| Formula | Space group | Theory | Result |
|---|---|---|---|
| SiO2 | P6222 | LDA | volume of the conventional unit cell (9 atoms) 120.8 Å³; volume per atom 13.42 Å³ |
| BaAl3 | Cmcm, No. 63 | r2SCAN | cell volume V (Z = 4) 420.3 Å³ |
| LiAg2Sb | Cmcm | r2SCAN | volume of the conventional unit cell (Z = 4) 296.6 Å³ |
| CsTaF6 | R-3, No. 148 | PBEsol | unit cell volume (hexagonal axes) 622.4 Å³; number of atoms in the cell 24; volume per atom 25.93 Å³ |
| ordered K0.5Na0.5Ta0.5Nb0.5O3 | Pmmm, No. 47 | PBEsol | unit cell volume 124.9 Å³; number of atoms in the cell 10 |
| GaFeO3 | R-3 | PBE | cell volume V (hexagonal axes, 30 atoms) 308.1 Å³ |
| CsSnS2 | C2 | r2SCAN+rVV10 | volume of the unit cell (16 atoms) 564.6 Å³; volume per atom 35.29 Å³ |
| Nb | - | GFN1-xTB (tight binding) | unit-cell volume 38.16 Å³; number of atoms in the cell 2; volume per atom 19.08 Å³ |